* pyrochlore lutetium titanate (space group Fd-3m): r²SCAN+D3(BJ)-ATM conventional cell volume 993.8 Å³, number of formula units Z 8
* HfFeB (space group P-62m): PBEsol unit-cell volume (Z = 3) 103.3 Å³, volume per atom 11.47 Å³
* GeO2 (germanium dioxide) (space group R32): PET-OMAD-S (machine-learned potential) cell volume (hexagonal axes) 508.9 Å³, number of formula units Z 9
* Ag16Cd7Mn2Sn7Te24S6I2 (space group Cm): r²SCAN+rVV10 unit cell volume (Z = 2) 4006 Å³
* Pr5As2O10Cl (space group C2/m): r²SCAN volume of the unit cell (36 atoms) 591.1 Å³
* D023 HfAl3 (space group I4/mmm): PET-OMat (a learned potential that was trained on PBE), at its own relaxed structure and not DFT's volume of the unit cell (16 atoms) 274.6 Å³
* Sr2MgWO6 (space group P4/mcc): PBEsol cell volume V 249.0 Å³, number of atoms in the cell 20
* TiVI6 (space group P-31m): r²SCAN+D3(BJ) (remark: not the ground state) volume of the unit cell (Z = 1) 287.7 Å³